First-principles data

formula, symmetry, theory, result
LiInTeS4, Imma, r²SCAN, closest Li–S contact distance 2.44 Å; closest In–S contact distance 2.61 Å; closest Te–S contact distance 2.68 Å
IrPt3, R-3m, r²SCAN, closest Ir–Pt contact distance 2.72 Å; nearest-neighbour Pt–Pt distance 2.78 Å
C9H6O, P212121, r²SCAN+rVV10, closest C–H contact distance 1.08 Å; nearest-neighbour C–C distance 1.21 Å; closest C–O contact distance 1.22 Å
Rb2PuAs2O6, P-3m1, r²SCAN+U, closest As–O contact distance 1.77 Å; closest Pu–O contact distance 2.24 Å; closest Rb–O contact distance 3.01 Å
MnMoN2, Pbcm, r²SCAN, closest Mo–N contact distance 2.11 Å; closest Mn–N contact distance 2.15 Å
Hf2Ni5P3, Cmc21, r²SCAN, closest Ni–P contact distance 2.20 Å; closest Hf–P contact distance 2.51 Å; closest Hf–Ni contact distance 2.68 Å
Tb6Dy3Tm2Th, C2/m, r²SCAN, nearest-neighbour Tb–Tb distance 3.53 Å; closest Tb–Th contact distance 3.53 Å; nearest-neighbour Dy–Dy distance 3.54 Å; closest Tb–Tm contact distance 3.54 Å
KBaYBr6, P-31c, r²SCAN+rVV10, closest Y–Br contact distance 2.80 Å; closest Ba–Br contact distance 3.21 Å; closest K–Br contact distance 3.26 Å
YbSnBr4, P2/m, r²SCAN+rVV10, closest Yb–Br contact distance 2.88 Å; closest Sn–Br contact distance 2.99 Å
Rh2VIn, I4/mmm, r²SCAN, closest Rh–In contact distance 2.72 Å; closest Rh–V contact distance 2.72 Å
Cs4Pm3YS8, R-3m, r²SCAN+rVV10, closest Y–S contact distance 2.79 Å; closest Pm–S contact distance 2.83 Å; closest Cs–S contact distance 3.47 Å
MgAlB4, Immm, r²SCAN, nearest-neighbour B–B distance 1.75 Å; closest Al–B contact distance 2.41 Å; closest Mg–B contact distance 2.42 Å
VNiPt3, C2/c, r²SCAN, closest V–Pt contact distance 2.63 Å; closest Ni–Pt contact distance 2.65 Å
Co2As2O7, P1, r²SCAN+U, closest As–O contact distance 1.67 Å; closest Co–O contact distance 2.04 Å
TiRuIrPt, Pmmm, r²SCAN, closest Ir–Pt contact distance 2.72 Å; closest Ti–Ru contact distance 2.72 Å
NaTlReF6, P-31c, r²SCAN, closest Re–F contact distance 1.96 Å; closest Na–F contact distance 2.30 Å; closest Tl–F contact distance 2.79 Å
K2NaNpCl6, P2_1/c, r²SCAN+U, closest Np–Cl contact distance 2.75 Å; closest Na–Cl contact distance 2.79 Å; closest K–Cl contact distance 3.13 Å
K3Ho3ZrSe8, R-3m, r²SCAN+rVV10, closest Zr–Se contact distance 2.73 Å; closest Ho–Se contact distance 2.83 Å; closest K–Se contact distance 3.25 Å
Li4ZnMnO6, C2, r²SCAN+U, closest Mn–O contact distance 1.89 Å; closest Zn–O contact distance 1.98 Å; closest Li–O contact distance 2.01 Å
Cs2HgAlBr5, I4mm, r²SCAN+rVV10, closest Al–Br contact distance 2.35 Å; closest Hg–Al contact distance 3.57 Å; closest Cs–Br contact distance 3.70 Å
K5CoO2S, P4/mmm, r²SCAN+rVV10, closest Co–O contact distance 1.73 Å; closest K–O contact distance 2.58 Å; closest K–S contact distance 3.41 Å
Rb2MgPo2, Ibam, r²SCAN+rVV10, closest Mg–Po contact distance 2.89 Å; closest Rb–Po contact distance 3.72 Å
LiCdInF6, P4_2nm, r²SCAN, closest Li–F contact distance 2.07 Å; closest In–F contact distance 2.08 Å; closest Cd–F contact distance 2.19 Å
CuSe2, C2/m, r²SCAN, nearest-neighbour Se–Se distance 2.35 Å; closest Cu–Se contact distance 2.47 Å
RbPbInTe3, Cmcm, r²SCAN+rVV10, closest In–Te contact distance 2.76 Å; closest Pb–Te contact distance 3.23 Å; closest Rb–Te contact distance 3.69 Å
CaLa6Co3, P2_1/m, r²SCAN, closest La–Co contact distance 2.55 Å; closest Ca–La contact distance 3.80 Å
Sr3AtO6, R-3, r²SCAN, closest At–O contact distance 2.09 Å; closest Sr–O contact distance 2.46 Å
Na4PdIn3O8, C2/m, r²SCAN, closest Pd–O contact distance 2.08 Å; closest In–O contact distance 2.16 Å; closest Na–O contact distance 2.32 Å
Cr2Ru5Ir, Amm2, r²SCAN, closest Cr–Ir contact distance 2.63 Å; closest Cr–Ru contact distance 2.63 Å
C16H20S2, C222_1, r²SCAN+rVV10, closest C–H contact distance 1.09 Å; nearest-neighbour C–C distance 1.35 Å; closest C–S contact distance 1.76 Å
Sr2Au3SnGe4, P-4m2, r²SCAN, closest Au–Ge contact distance 2.52 Å; closest Sn–Ge contact distance 2.76 Å; closest Sr–Ge contact distance 3.44 Å
Na2CuAlF7, Imma, r²SCAN+U, closest Al–F contact distance 1.80 Å; closest Cu–F contact distance 1.90 Å; closest Na–F contact distance 2.21 Å